Calculations on electrons in the conduction band of CdS [R3m, No. 160] with r2SCAN+SOC yield a Seebeck coefficient at 300 K (doping 1e+18 per cm³) of -264 μV/K, a Seebeck coefficient at 300 K (doping 1e+19 per cm³) of -100 μV/K and a Seebeck coefficient at 300 K (doping 1e+20 per cm³) of -29 μV/K. With HSE06+SOC, we obtain for valence-band holes in Ru₂SbAs₃ [Pm, No. 6] a Seebeck coefficient at 300 K (doping 1e+18 per cm³) of 451 μV/K, a Seebeck coefficient at 300 K (doping 1e+19 per cm³) of 263 μV/K, a Seebeck coefficient at 300 K (doping 1e+20 per cm³) of 114 μV/K and a Seebeck coefficient at 300 K (doping 1e+21 per cm³) of 56 μV/K. With HSE06+SOC, we obtain for electrons in the conduction band of Al₂Se₃ [Cc, No. 9] a Seebeck coefficient at 300 K (doping 1e+18 per cm³) of -307 μV/K, a Seebeck coefficient at 300 K (doping 1e+19 per cm³) of -132 μV/K, a Seebeck coefficient at 300 K (doping 1e+20 per cm³) of -89 μV/K and a Seebeck coefficient at 300 K (doping 1e+21 per cm³) of -44 μV/K. With HSE06+SOC, we obtain for valence-band holes in Mg₂Ti₃O₈ [P6₃mc, No. 186] a Seebeck coefficient at 300 K (doping 1e+18 per cm³) of 808 μV/K, a Seebeck coefficient at 300 K (doping 1e+19 per cm³) of 609 μV/K, a Seebeck coefficient at 300 K (doping 1e+20 per cm³) of 412 μV/K and a Seebeck coefficient at 300 K (doping 1e+21 per cm³) of 218 μV/K. Calculations on holes in Sb2Te3 [P-3m1] with r2SCAN+SOC (remark: The undoped crystal's own electrons and holes change the coefficient by 10 μV/K or more up to 10¹⁸ per cm³ at 300 K, up to 10¹⁹ at 600 K and up to 10²⁰ at 900 K, and the second set's often at heavier doping and lower temperature too. Those values hang on the gap, and on giving electrons and holes the same relaxation time. r2SCAN usually makes a gap too narrow. HSE06 gives these bands a gap of 0.16 eV) yield a Seebeck coefficient at 300 K (doping 1e+18 per cm³) of 123 μV/K, a Seebeck coefficient at 300 K (doping 1e+19 per cm³) of 116 μV/K, a Seebeck coefficient at 300 K (doping 1e+20 per cm³) of 105 μV/K and a Seebeck coefficient at 300 K (doping 1e+21 per cm³) of 52 μV/K. Calculations on valence-band holes in ZnPtF₆ [R3̄, No. 148] with HSE06+SOC (remark: The holes are so heavy that they may hop rather than move in bands, which the calculation assumes) yield a Seebeck coefficient at 300 K (doping 1e+18 per cm³) of 849 μV/K, a Seebeck coefficient at 300 K (doping 1e+19 per cm³) of 651 μV/K, a Seebeck coefficient at 300 K (doping 1e+20 per cm³) of 452 μV/K and a Seebeck coefficient at 300 K (doping 1e+21 per cm³) of 252 μV/K. With HSE06+SOC, we obtain for electrons in the conduction band of Ba₂Bi₂O₅ [P2₁/c, No. 14] a Seebeck coefficient at 300 K (doping 1e+18 per cm³) of -430 μV/K, a Seebeck coefficient at 300 K (doping 1e+19 per cm³) of -237 μV/K, a Seebeck coefficient at 300 K (doping 1e+20 per cm³) of -83 μV/K and a Seebeck coefficient at 300 K (doping 1e+21 per cm³) of -20 μV/K. Calculations on electrons in the conduction band of Dy(OH)₂Cl [P2₁/m, No. 11] with HSE06 hybrid DFT yield a Seebeck coefficient at 300 K (doping 1e+18 per cm³) of -484 μV/K, a Seebeck coefficient at 300 K (doping 1e+19 per cm³) of -288 μV/K, a Seebeck coefficient at 300 K (doping 1e+20 per cm³) of -118 μV/K and a Seebeck coefficient at 300 K (doping 1e+21 per cm³) of -38 μV/K. With HSE06+SOC, we obtain for valence-band holes in LiAuF₆ [R3̄, No. 148] (remark: The holes are so heavy that they may hop rather than move in bands, which the calculation assumes) a Seebeck coefficient at 300 K (doping 1e+18 per cm³) of 812 μV/K, a Seebeck coefficient at 300 K (doping 1e+19 per cm³) of 614 μV/K, a Seebeck coefficient at 300 K (doping 1e+20 per cm³) of 416 μV/K and a Seebeck coefficient at 300 K (doping 1e+21 per cm³) of 219 μV/K. Calculations on valence-band holes in ZnO [P6₃mc, No. 186] with HSE06+SOC yield a Seebeck coefficient at 300 K (doping 1e+18 per cm³) of 651 μV/K, a Seebeck coefficient at 300 K (doping 1e+19 per cm³) of 454 μV/K, a Seebeck coefficient at 300 K (doping 1e+20 per cm³) of 262 μV/K and a Seebeck coefficient at 300 K (doping 1e+21 per cm³) of 99 μV/K. With r2SCAN+SOC, we obtain for electrons in the conduction band of YCuSnSeS₂ [Cmcm, No. 63] (remark: The undoped crystal's own electrons and holes change the coefficient by 10 μV/K or more up to 10¹⁸ per cm³ at 900 K, and the second set's often at heavier doping and lower temperature too. Those values hang on the gap, and on giving electrons and holes the same relaxation time. r2SCAN usually makes a gap too narrow) a Seebeck coefficient at 300 K (doping 1e+18 per cm³) of -568 μV/K, a Seebeck coefficient at 300 K (doping 1e+19 per cm³) of -370 μV/K, a Seebeck coefficient at 300 K (doping 1e+20 per cm³) of -178 μV/K and a Seebeck coefficient at 300 K (doping 1e+21 per cm³) of -35 μV/K. Calculations on valence-band holes in BeCdGe₂P₄ [I4̄, No. 82] with HSE06+SOC yield a Seebeck coefficient at 300 K (doping 1e+18 per cm³) of 446 μV/K, a Seebeck coefficient at 300 K (doping 1e+19 per cm³) of 262 μV/K, a Seebeck coefficient at 300 K (doping 1e+20 per cm³) of 121 μV/K and a Seebeck coefficient at 300 K (doping 1e+21 per cm³) of 51 μV/K. Calculations on valence-band holes in ringwoodite (Mg₂SiO₄) with HSE06+SOC yield a Seebeck coefficient at 300 K (doping 1e+18 per cm³) of 841 μV/K, a Seebeck coefficient at 300 K (doping 1e+19 per cm³) of 643 μV/K, a Seebeck coefficient at 300 K (doping 1e+20 per cm³) of 445 μV/K and a Seebeck coefficient at 300 K (doping 1e+21 per cm³) of 248 μV/K. With r2SCAN+SOC, we obtain for valence-band holes in YbMgNiH₄ [P2₁3, No. 198] (remark: The undoped crystal's own electrons and holes change the coefficient by 10 μV/K or more up to 10²⁰ per cm³ at 300 K, up to 10²¹ at 600 K and up to 10²¹ at 900 K, and the second set's often at heavier doping and lower temperature too. Those values, of which some even have their sign reversed, hang on the gap, and on giving electrons and holes the same relaxation time. r2SCAN usually makes a gap too narrow. HSE06 gives these bands a gap of 1.86 eV; The holes are so heavy that they may hop rather than move in bands, which the calculation assumes) a Seebeck coefficient at 300 K (doping 1e+18 per cm³) of -697 μV/K, a Seebeck coefficient at 300 K (doping 1e+19 per cm³) of -509 μV/K, a Seebeck coefficient at 300 K (doping 1e+20 per cm³) of 461 μV/K and a Seebeck coefficient at 300 K (doping 1e+21 per cm³) of 321 μV/K. Calculations on valence-band holes in C₁₈H₂₆K₂N₂O₄S₄ [P1̄, No. 2] with HSE06+SOC (remark: The holes are so heavy that they may hop rather than move in bands, which the calculation assumes) yield a Seebeck coefficient at 300 K (doping 1e+18 per cm³) of 691 μV/K, a Seebeck coefficient at 300 K (doping 1e+19 per cm³) of 492 μV/K, a Seebeck coefficient at 300 K (doping 1e+20 per cm³) of 292 μV/K and a Seebeck coefficient at 300 K (doping 1e+21 per cm³) of 80 μV/K. With r2SCAN+SOC, we obtain for electrons in the conduction band of Ba₃TeS₂ [P3̄m1, No. 164] a Seebeck coefficient at 300 K (doping 1e+18 per cm³) of -500 μV/K, a Seebeck coefficient at 300 K (doping 1e+19 per cm³) of -304 μV/K, a Seebeck coefficient at 300 K (doping 1e+20 per cm³) of -128 μV/K and a Seebeck coefficient at 300 K (doping 1e+21 per cm³) of -31 μV/K. With r2SCAN+SOC, we obtain for valence-band holes in BaLaAgSe₃ [Cmcm, No. 63] a Seebeck coefficient at 300 K (doping 1e+18 per cm³) of 498 μV/K, a Seebeck coefficient at 300 K (doping 1e+19 per cm³) of 307 μV/K, a Seebeck coefficient at 300 K (doping 1e+20 per cm³) of 147 μV/K and a Seebeck coefficient at 300 K (doping 1e+21 per cm³) of 43 μV/K. Calculations on electrons in Cs2AgNbS4 [Fddd] with HSE06+SOC yield a Seebeck coefficient at 300 K (doping 1e+18 per cm³) of -681 μV/K, a Seebeck coefficient at 300 K (doping 1e+19 per cm³) of -482 μV/K, a Seebeck coefficient at 300 K (doping 1e+20 per cm³) of -284 μV/K and a Seebeck coefficient at 300 K (doping 1e+21 per cm³) of -98 μV/K. With HSE06+SOC, we obtain for electrons in the conduction band of trechmannite AgAsS₂ a Seebeck coefficient at 300 K (doping 1e+18 per cm³) of -669 μV/K, a Seebeck coefficient at 300 K (doping 1e+19 per cm³) of -471 μV/K, a Seebeck coefficient at 300 K (doping 1e+20 per cm³) of -272 μV/K and a Seebeck coefficient at 300 K (doping 1e+21 per cm³) of -75 μV/K. Calculations on valence-band holes in Ca₅Ta₄O₁₅ [P3̄m1, No. 164] with r2SCAN+SOC yield a Seebeck coefficient at 300 K (doping 1e+18 per cm³) of 572 μV/K, a Seebeck coefficient at 300 K (doping 1e+19 per cm³) of 376 μV/K, a Seebeck coefficient at 300 K (doping 1e+20 per cm³) of 192 μV/K and a Seebeck coefficient at 300 K (doping 1e+21 per cm³) of 84 μV/K. With r2SCAN+SOC, we obtain for valence-band holes in Bi₂S₃ [R3̄m, No. 166] (remark: The undoped crystal's own electrons and holes change the coefficient by 10 μV/K or more up to 10¹⁹ per cm³ at 600 K and up to 10²⁰ at 900 K, and the second set's often at heavier doping and lower temperature too. Those values, of which some even have their sign reversed, hang on the gap, and on giving electrons and holes the same relaxation time. r2SCAN usually makes a gap too narrow. HSE06 gives these bands a gap of 0.61 eV) a Seebeck coefficient at 300 K (doping 1e+18 per cm³) of 477 μV/K, a Seebeck coefficient at 300 K (doping 1e+19 per cm³) of 294 μV/K, a Seebeck coefficient at 300 K (doping 1e+20 per cm³) of 185 μV/K and a Seebeck coefficient at 300 K (doping 1e+21 per cm³) of 75 μV/K. Calculations on valence-band holes in Ca₅MgSe₆ [C2/m, No. 12] with r2SCAN+SOC yield a Seebeck coefficient at 300 K (doping 1e+18 per cm³) of 492 μV/K, a Seebeck coefficient at 300 K (doping 1e+19 per cm³) of 297 μV/K, a Seebeck coefficient at 300 K (doping 1e+20 per cm³) of 123 μV/K and a Seebeck coefficient at 300 K (doping 1e+21 per cm³) of 34 μV/K. Calculations on electrons in the conduction band of β-Hf₂O(PO₄)₂ with HSE06+SOC yield a Seebeck coefficient at 300 K (doping 1e+18 per cm³) of -685 μV/K, a Seebeck coefficient at 300 K (doping 1e+19 per cm³) of -487 μV/K, a Seebeck coefficient at 300 K (doping 1e+20 per cm³) of -289 μV/K and a Seebeck coefficient at 300 K (doping 1e+21 per cm³) of -99 μV/K. With r2SCAN+SOC, we obtain for electrons in the conduction band of Li₃B₇O₁₂ [P1̄, No. 2] a Seebeck coefficient at 300 K (doping 1e+18 per cm³) of -454 μV/K, a Seebeck coefficient at 300 K (doping 1e+19 per cm³) of -260 μV/K, a Seebeck coefficient at 300 K (doping 1e+20 per cm³) of -97 μV/K and a Seebeck coefficient at 300 K (doping 1e+21 per cm³) of -23 μV/K. With r2SCAN+SOC, we obtain for electrons in LuBiO4 [C2/c] (remark: The undoped crystal's own electrons and holes change the coefficient by 10 μV/K or more up to 10¹⁸ per cm³ at 900 K, and the second set's often at heavier doping and lower temperature too. Those values hang on the gap, and on giving electrons and holes the same relaxation time. r2SCAN usually makes a gap too narrow. HSE06 gives these bands a gap of 2.07 eV) a Seebeck coefficient at 300 K (doping 1e+18 per cm³) of -343 μV/K, a Seebeck coefficient at 300 K (doping 1e+19 per cm³) of -160 μV/K and a Seebeck coefficient at 300 K (doping 1e+20 per cm³) of -47 μV/K. With HSE06+SOC, we obtain for electrons in CaCuAs [P63/mmc] a Seebeck coefficient at 300 K (doping 1e+18 per cm³) of -616 μV/K, a Seebeck coefficient at 300 K (doping 1e+19 per cm³) of -418 μV/K, a Seebeck coefficient at 300 K (doping 1e+20 per cm³) of -226 μV/K and a Seebeck coefficient at 300 K (doping 1e+21 per cm³) of -81 μV/K. With r2SCAN+SOC, we obtain for electrons in the conduction band of Ag₂Al₂TeSe₃ [C2, No. 5] a Seebeck coefficient at 300 K (doping 1e+18 per cm³) of -263 μV/K, a Seebeck coefficient at 300 K (doping 1e+19 per cm³) of -100 μV/K and a Seebeck coefficient at 300 K (doping 1e+20 per cm³) of -27 μV/K. With HSE06+SOC, we obtain for electrons in CaHfGe2O7 [C2] a Seebeck coefficient at 300 K (doping 1e+18 per cm³) of -391 μV/K, a Seebeck coefficient at 300 K (doping 1e+19 per cm³) of -202 μV/K and a Seebeck coefficient at 300 K (doping 1e+20 per cm³) of -63 μV/K. Calculations on electrons in the conduction band of PON [I2₁2₁2₁, No. 24] with r2SCAN+SOC yield a Seebeck coefficient at 300 K (doping 1e+18 per cm³) of -478 μV/K, a Seebeck coefficient at 300 K (doping 1e+19 per cm³) of -286 μV/K, a Seebeck coefficient at 300 K (doping 1e+20 per cm³) of -143 μV/K and a Seebeck coefficient at 300 K (doping 1e+21 per cm³) of -57 μV/K. With HSE06+SOC, we obtain for electrons in the conduction band of CaLaON [P4/mmm, No. 123] a Seebeck coefficient at 300 K (doping 1e+18 per cm³) of -400 μV/K, a Seebeck coefficient at 300 K (doping 1e+19 per cm³) of -209 μV/K and a Seebeck coefficient at 300 K (doping 1e+20 per cm³) of -67 μV/K. Calculations on holes in LaTe2 [P4/nmm] with r2SCAN+SOC (remark: The undoped crystal's own electrons and holes change the coefficient by 10 μV/K or more up to 10²⁰ per cm³ at 300 K, up to 10²¹ at 600 K and up to 10²¹ at 900 K, and the second set's often at heavier doping and lower temperature too. Those values hang on the overlap, and on giving electrons and holes the same relaxation time. r2SCAN can close a real gap) yield a Seebeck coefficient at 300 K (doping 1e+18 per cm³) of 1 μV/K, a Seebeck coefficient at 300 K (doping 1e+19 per cm³) of 1 μV/K and a Seebeck coefficient at 300 K (doping 1e+21 per cm³) of 0 μV/K. Calculations on electrons in the conduction band of AgInTeS₄ [Imma, No. 74] with r2SCAN+SOC (remark: The undoped crystal's own electrons and holes change the coefficient by 10 μV/K or more up to 10¹⁸ per cm³ at 900 K, and the second set's often at heavier doping and lower temperature too. Those values hang on the gap, and on giving electrons and holes the same relaxation time. r2SCAN usually makes a gap too narrow. HSE06 gives these bands a gap of 1.16 eV) yield a Seebeck coefficient at 300 K (doping 1e+18 per cm³) of -409 μV/K, a Seebeck coefficient at 300 K (doping 1e+19 per cm³) of -219 μV/K, a Seebeck coefficient at 300 K (doping 1e+20 per cm³) of -76 μV/K and a Seebeck coefficient at 300 K (doping 1e+21 per cm³) of -20 μV/K.